r2SCAN+rVV10 predicts that monoclinic CsHgAsSe$_3$ (space group P2$_1$/c) has an effective hole mass parallel to b of 1.3 m0, a hole effective mass at 13° from the a axis of 2.0 m0 and a m$_h$ at 13° to the (001) plane normal of 6.2 m0. PET-OMAD-S+D3(BJ) (machine-learned potential) gives monoclinic CuAlTe$_2$ (copper aluminum ditelluride) (space group Pm) (at 1 GPa) (remark: doubtful) a minimum optical phonon frequency ω$_{min}$ at the Γ point (imaginary modes negative) of 38.89 cm-1. r2SCAN shifted to the HSE06 gap predicts that 8-manganese tetraphosphide has a long-wavelength refractive index of 3.74, an electronic dielectric constant of 14.0, a 589 nm refractive index of 4.38, a Δn (long-wavelength limit) of 0.117, a 589 nm birefringence of 0.323 and a direct absorption onset at α = 1 μm⁻¹ of 1.89 eV. HSE06 + SOC gives holes in K2NaBP2 (space group C2/m) a thermoelectric power (TEP) at 600 K with doping of 1e+18 per cubic centimetre of 685 μV/K, a thermoelectric power (TEP) at 600 K with doping of 1e+19 per cubic centimetre of 487 μV/K, a thermoelectric power (TEP) at 600 K with doping of 1e+20 per cubic centimetre of 290 μV/K and a thermoelectric power (TEP) at 600 K with doping of 1e+21 per cubic centimetre of 106 μV/K. r2SCAN+rVV10 gives a random solid solution of Sr$_{0.333}$Ca$_{2.667}$SiO (space group Pnma) (remark: The cell didn't keep the structure that is given, since the atoms of one kind of site moved 0.18 Å together, so its values are those of a distorted form) a mean atomic volume of 21.1 Å³/atom. r2SCAN+rVV10 predicts that SnBi3Sb4 (space group Amm2) has a reflectance at 450 nm of 81 %, a reflectance at 550 nm of 80 %, a reflectance at 633 nm of 78 % and a reflectance at 650 nm of 78 %. DFT (r2SCAN) gives hexagonal NaGeAs (space group P6$_3$mc) a net spin moment of 0.00 μ_B/atom. DFT (r2SCAN) gives tetragonal LaAgOSe (space group P4/nmm) (at 300 K) a median v$_g$ of heat-carrying phonons along the κ$_{max}$ direction of 1.8 km/s and a median heat-carrier lifetime in the most thermally conductive direction of 1.1 ps. r2SCAN+U gives rhombohedral NiRhO$_2$ (space group R-3m) a reflectance at 450 nm of 36 %, a reflectance at 550 nm of 56 %, a reflectance at 633 nm of 67 % and a reflectance at 650 nm of 69 %. a fit to the RPA's screening (on r2SCAN's bands) gives wurtzite zinc telluride (space group P6$_3$mc) a screening wave vector of 1.18 Å⁻¹. DFT (r2SCAN) gives K2NaFeH6 (space group C2/c) an electron m* at 6° relative to the a axis of 10 m0 and an electron mass transverse to that direction of 6.5 m0. DFT (r2SCAN) gives monoclinic AgTiTeO$_6$ (space group C2/c) (at 600 K) a κ$_L$,a of 4.0 W/(m K), a κ$_L$,b of 3.5 W/(m K) and a κ$_{ph}$ ∥ c of 1.9 W/(m K). DFT (r2SCAN) predicts that orthorhombic Y$_2$BiWO$_8$ (space group Cmmm) has a number of 4d electrons per yttrium atom in filled states of 1.1, a DOS-weighted average of E − E$_F$ over occupied Y 4d states of -3.39 eV, a number of 6s electrons per bismuth atom in filled states of 1.5, a DOS-weighted average of E − E$_F$ over occupied Bi 6s states of -8.78 eV, a number of 6p electrons per bismuth atom in filled states of 1.1 and a DOS-weighted average of E − E$_F$ over occupied Bi 6p states of -4.60 eV. DFT (r2SCAN) gives orthorhombic Pd$_5$Pt$_6$Al (space group Immm) a bare intraband plasma frequency ħω_p of 4.69 eV, a minimum Drude plasma frequency over polarization directions of 4.37 eV, a Q$_{LSP}$ (−ε′/ε″) at 633 nm of 0.86, a percentage of solar radiation absorbed by an opaque slab of 25 %, a luminous transmittance of a 10 nm thick film of 20 % and a spectral width of the hyperbolic regime of 0.00 eV. DFT (r2SCAN) gives monoclinic KLiSiP$_2$ (space group C2/m) an EFG tensor eigenvalue V$_{zz}$ for K of 2.72 ×10²¹ V/m², a (V$_{xx}$ − V$_{yy}$)/V$_{zz}$ at the K site of 0.66, a modulus of the potassium nuclear quadrupole coupling e²Qq/h of 3.96 MHz, a highest zero-field quadrupole resonance frequency of the K nuclei of 2.12 MHz, an EFG tensor eigenvalue V$_{zz}$ for Li of -0.083 ×10²¹ V/m² and a (V$_{xx}$ − V$_{yy}$)/V$_{zz}$ at the Li site of 0.08. DFT (r2SCAN) predicts that Mg6ZrS8 (space group Fm-3m) (at 300 K) has a phonon frequency below which 50% of the heat is carried of 66 cm-1 and a phonon frequency below which 90% of the heat is carried of 232 cm-1. DFT (r2SCAN) gives Cl on O's site next to Si on Zr's site in monoclinic ZrO2 (space group P21/c) a metastable double donor level (+/2+) above E$_v$ of -0.11 eV, a metastable donor level (0/+) above E$_v$ of 4.23 eV and a metastable acceptor level (-/0) above E$_v$ of 3.96 eV. DFT (r2SCAN) predicts that rhombohedral Ca$_2$LaMg$_9$ (space group R-3m) has a Fermi-level density of states of 0.65 per eV per atom. r2SCAN+rVV10 gives monoclinic MnPtS$_4$ (space group C2/m) (at 300 K) a median mean free path of heat carriers of 120 nm, a median group velocity of heat-carrying phonons of 2.7 km/s and a median lifetime of the phonons responsible for heat conduction of 36 ps. DFT (r2SCAN) predicts that monoclinic Ag$_2$CdSiSe$_2$S$_2$ (space group C2) has an ε$_s$ of 9.7. r2SCAN+rVV10 gives Ba2CaGaTe5 (space group Cmc21) a mean atomic volume of 35.4 Å³/atom. DFT (r2SCAN) predicts that monoclinic Zr$_8$C$_3$N$_2$ (space group C2/m) has a plasma energy ħω_p of 2.73 eV, a root-mean-square Fermi velocity of 3.57 ×10⁵ m/s, an interconnect figure of merit ρλ of 24.9 ×10⁻¹⁶ Ω m², a minimum unscreened plasma frequency of 1.91 eV, a maximum Drude plasma frequency of 3.30 eV and a ρ × λ (best axis) of 17.7 ×10⁻¹⁶ Ω m². r2SCAN + SOC gives monoclinic SrTeSe$_2$ (space group Pm) (remark: The undoped crystal's own electrons and holes change the coefficient by 10 μV/K or more up to 10¹⁸ per cm³ at 600 K and up to 10¹⁹ at 900 K, and the second set's often at heavier doping and lower temperature too. Those values, of which some even have their sign reversed, hang on the gap, and on giving electrons and holes the same relaxation time. r2SCAN usually makes a gap too narrow. HSE06 gives these bands a gap of 0.78 eV) an intrinsic electron or hole concentration at 300 K of 6.6e+14 cm^-3, an intrinsic electron or hole concentration at 600 K of 2.6e+17 cm^-3 and an intrinsic electron or hole concentration at 900 K of 3.2e+18 cm^-3. r2SCAN+U+rVV10 gives rhombohedral V$_3$Br$_8$ (space group R-3m) a Fermi-level DOS projected onto V 3d orbitals (per eV per V atom) of 1.61 and a Fermi-level DOS projected onto Br 4p orbitals (per eV per Br atom) of 0.18.